Computed values

Q: What does DFT-HSE06 give for Mg3CuAg2 (P4/mmm)?
A: The wavenumber of the lowest-lying optical phonon at the Brillouin zone centre (negative if imaginary) is 75.91 1/cm.

Task: estimate the DFT-r2SCAN result for Cd3Hg2SeTe4 (R3m).
Answer: wavenumber of the lowest-lying optical phonon at the Brillouin zone centre (negative if imaginary) 16.37 1/cm

Q: What does rVV10 give for GeBi2Se4 (R-3m) (at 1 GPa)?
A: The wavenumber of the lowest-lying optical phonon at the Brillouin zone centre (negative if imaginary) is 29.07 1/cm.

Task: estimate the rVV10 result for 3R-TaS2 (R3m) (+1% biaxial strain in the (0001) plane).
Answer: wavenumber of the lowest-lying optical phonon at the Brillouin zone centre (negative if imaginary) 210.2 1/cm

Task: estimate the SevenNet-l3i5 (machine-learned potential) result for L21 MnCo2Sn.
Answer: wavenumber of the lowest-lying optical phonon at the Brillouin zone centre (negative if imaginary) 117.0 1/cm

Q: What does HISS give for α-FeSi2 (-2.4% biaxial strain in the (001) plane, other dimensions held)?
A: The wavenumber of the lowest-lying optical phonon at the Brillouin zone centre (negative if imaginary) is 256.2 1/cm.

Task: estimate the DFT-PBEsol result for NbZrGe2As2 (P4mm).
Answer: wavenumber of the lowest-lying optical phonon at the Brillouin zone centre (negative if imaginary) 103.7 1/cm

Task: estimate the PET-OMAD-S (machine-learned potential) result for MgCd5S2Te4 (P3m1) (at 3 GPa).
Answer: wavenumber of the lowest-lying optical phonon at the Brillouin zone centre (negative if imaginary) 16.73 1/cm

Task: estimate the DFT-HSE06 result for LaPd2Al (R-3m).
Answer: wavenumber of the lowest-lying optical phonon at the Brillouin zone centre (negative if imaginary) 88.05 1/cm

Q: What does DFT-PBEsol give for LaScPt2Zn (I-4m2)?
A: The wavenumber of the lowest-lying optical phonon at the Brillouin zone centre (negative if imaginary) is 71.69 1/cm.

Task: estimate the PBEsol+D3 result for RbKTe (P4/nmm).
Answer: wavenumber of the lowest-lying optical phonon at the Brillouin zone centre (negative if imaginary) 42.15 1/cm

Q: What does MACE-MPA-0+D3(BJ) (machine-learned potential) give for InScGe2O7 (C2)?
A: The wavenumber of the lowest-lying optical phonon at the Brillouin zone centre (negative if imaginary) is 28.13 1/cm.

Task: estimate the HISS result for Sr2AgO4 (I4/mmm).
Answer: wavenumber of the lowest-lying optical phonon at the Brillouin zone centre (negative if imaginary) 92.93 1/cm

Task: estimate the DFT-PBEsol result for NaAg4Br5 (I4/mmm) (+0.8% biaxial strain in the (001) plane).
Answer: wavenumber of the lowest-lying optical phonon at the Brillouin zone centre (negative if imaginary) 18.95 1/cm

Task: estimate the DFT-PBEsol result for Cs2BiOF5 (I4mm).
Answer: wavenumber of the lowest-lying optical phonon at the Brillouin zone centre (negative if imaginary) 20.17 1/cm

Task: estimate the DFT-PBEsol result for ilmenite-type LiNbO3.
Answer: wavenumber of the lowest-lying optical phonon at the Brillouin zone centre (negative if imaginary) 168.2 1/cm

Task: estimate the DFT-PBEsol result for Ca2VAsO7 (Cm) (+1% uniaxial strain along [100], other dimensions held).
Answer: wavenumber of the lowest-lying optical phonon at the Brillouin zone centre (negative if imaginary) 109.0 1/cm, mean clamped-ion dielectric constant 3.388 and static refractive index n(0) averaged over directions 1.841

Task: estimate the PET-OMAD-S (machine-learned potential) result for InAl3As2Sb2 (R3m) (at 3 GPa).
Answer: wavenumber of the lowest-lying optical phonon at the Brillouin zone centre (negative if imaginary) 35.89 1/cm

Task: estimate the BEEF-vdW result for RbAcSeTe (R3m).
Answer: wavenumber of the lowest-lying optical phonon at the Brillouin zone centre (negative if imaginary) 57.02 1/cm

Q: What does SevenNet-l3i5 (machine-learned potential) give for Au2AlBO4 (I-4)?
A: The wavenumber of the lowest-lying optical phonon at the Brillouin zone centre (negative if imaginary) is 39.04 1/cm.

Q: What does PET-OMAD-S (machine-learned potential) give for Cr3Si (Pm-3n)?
A: The wavenumber of the lowest-lying optical phonon at the Brillouin zone centre (negative if imaginary) is 217.4 1/cm.

Task: estimate the optB88-vdW result for SrMg2Bi2 (I4/mmm) (+2% biaxial strain in the (001) plane).
Answer: wavenumber of the lowest-lying optical phonon at the Brillouin zone centre (negative if imaginary) 44.38 1/cm

Q: What does DFT-HSE06 give for Na2Ga2S3Se (C2)?
A: The wavenumber of the lowest-lying optical phonon at the Brillouin zone centre (negative if imaginary) is 76.82 1/cm.

Q: What does PET-OMat-S (machine-learned potential) give for In3Ga3P5As (P3m1)?
A: The wavenumber of the lowest-lying optical phonon at the Brillouin zone centre (negative if imaginary) is 34.05 1/cm, the mean κ_lat (T = 300 K) is 14.99 W/m-K, the basal-plane (⊥ c) lattice thermal conductivity at T = 300 K is 17.20 W/m-K, the c-axis lattice thermal conductivity at 300 K is 10.57 W/m-K and the orientation-averaged phonon thermal conductivity at 300 K for isotopically pure material is 15.15 W/m-K.